formula	symmetry	functional	result
SrAlO3	Pm-3m	MACE-MPA-0 (machine-learned potential)	cell volume V 57.53 Å³; number of atoms in the cell 5; volume per atom 11.51 Å³
cyclododecasulfur (S)	-	r2SCAN+D3(BJ)	cell volume V (24 atoms) 612.9 Å³
Ba3InTc2O9	P63/mmc	r2SCAN meta-GGA	cell volume V (Z = 2) 423.3 Å³; volume per atom 14.11 Å³
L12 TiAl3	Pm-3m	WC	cell volume V 61.54 Å³; number of atoms in the cell 4; volume per atom 15.38 Å³
Sc2Ag3	I4/mmm	r2SCAN meta-GGA	cell volume V 191.6 Å³; number of formula units Z 2
Ti2S2SeTe	P3m1	rVV10	cell volume V (6 atoms) 133.4 Å³; volume per atom 22.24 Å³
TaRuPt4	F-43m	HSE06 hybrid DFT	cell volume V 384.7 Å³; number of formula units Z 4
Nb3VN4	P3m1	DFT (PBEsol)	cell volume V 97.87 Å³; number of formula units Z 1
Mn6SiGeC2	I-42m	r2SCAN+rVV10	cell volume V 227.4 Å³; number of atoms in the cell 20
MgHgS2	R3m	WC	cell volume V (hexagonal axes) 288.7 Å³; number of formula units Z 3
In3Al2P2Sb3	R3m	HSE06 hybrid DFT	cell volume V (hexagonal axes) 865.2 Å³; number of atoms in the cell 30
Li8PbO6	R-3	PET-OMat-S (machine-learned potential)	cell volume V (hexagonal axes, Z = 3) 428.6 Å³